Computed values

| crystal | symmetry | case | functional | remark | theoretical bandgap [eV] | lab value |
|---|---|---|---|---|---|---|
| thorium cobalt antimonide (ThCoSb) | F4̄3m | - | r2SCAN meta-GGA | - | 0.8 | - |
| HoMg2 | Fd-3m | - | DFT (PBEsol) | - | 0.0 | - |
| Ti2NbSi6 | P6222 | - | r2SCAN meta-GGA | - | 0.0 | - |
| famatinite Cu₃SbS₄ | - | - | HSE06 hybrid DFT | - | 0.4 | band gap = 0.74 eV (famatinite, 298 K) |
| P2-type sodium cobalt oxide | - | +4.5% shear deformation between [11̄00] and [0001] | HSE06 hybrid DFT | doubtful: two programs disagree under PBEsol | 4.0 | - |
| UIBrF | R3m | - | HSE06 hybrid DFT | - | 2.2 | - |
| La₄AsN₂Te₂ | C2/m | - | HSE06 hybrid DFT | - | 0.8 | - |
| Mg3HfZr2Ir3In3 | Imm2 | - | DFT (PBEsol) | - | 0.8 | - |
| cesium palladium arsenide (Cs₂PdAs₂) | Cmcm | - | HSE06 hybrid DFT | - | 1.4 | - |
| α-gallium(III) oxide | - | ε_biax = -1.2% in the (101̄0) plane | HSE06 hybrid DFT | - | 4.7 | unstrained Ga2O3 (α, corundum, R-3c): band gap = 5.1 eV |
| AgInSeS | I4̄2d | chemically disordered alloy | HSE06 hybrid DFT | - | 1.2 | - |
| Eu(OH)₂Cl | P2₁/m | - | HSE06 hybrid DFT | - | 2.8 | - |
| SrZnCl4 | I41/a | - | HSE06 hybrid DFT | - | 6.0 | - |
| NaLiMgSe2 | I-4m2 | - | GW (G0W0 from HSE06) | - | 3.7 | - |
| C₁₀H₈N₆ | P2₁ | - | HSE06 hybrid DFT | - | 3.9 | - |
| BeHgGe₂P₄ | Fmm2 | - | B3LYP | - | 1.4 | - |
| SrCaIn₂Al₂Se₈ | P422 | - | HSE06 hybrid DFT | - | 2.4 | - |
| intermetallic TaW₃ | Pm3̄n | - | r2SCAN meta-GGA | - | 0.0 | - |
| NdPtSb | P63mc | - | HSE06 hybrid DFT | 4f levels left out | 0.0 | - |
| intermetallic Ba₃LaAu₄ | Im3̄m | - | r2SCAN meta-GGA | - | 0.0 | - |
| RuS₂ (ruthenium disulfide) | Pbca | - | HSE06 hybrid DFT | - | 2.1 | RuS2 (laurite, Pa-3): band gap = 1.4 eV (approximate value) |
| C₄H₁₂CuN₈ | P1̄ | - | HSE06 hybrid DFT | - | 3.0 | - |
| intermetallic CoIn | P6/mmm | - | HSE06 hybrid DFT | - | 0.0 | - |
| yttrium tin chloride (Y₂SnCl₈) | C2/m | - | HSE06 hybrid DFT | - | 3.5 | - |
| GaICl | C2/m | - | HSE06 hybrid DFT | - | 3.1 | - |
| K4Nb2Si8O23 | P-1 | - | r2SCAN meta-GGA | - | 4.5 | - |
| Zr2VFe3 | R-3m | at 16 GPa | DFT (PBEsol) | - | 0.0 | - |
| Ta6Sn2As | P-62m | - | HSE06 hybrid DFT | - | 0.0 | - |
| MgGa₂Se₂Te₂ | C2 | - | HSE06 hybrid DFT | - | 2.3 | - |
| FrCs₄HBr₄ | I4/m | +3% uniaxial deformation along [100] | HSE06 hybrid DFT | - | 3.7 | - |
| pyrochlore Pb₂Rh₂O₇ | - | - | HSE06 hybrid DFT | - | 1.1 | - |
| Ca₂BiO₂(AsO₄) | Cmc2₁ | - | GW (G0W0 from r²SCAN) | - | 5.4 | - |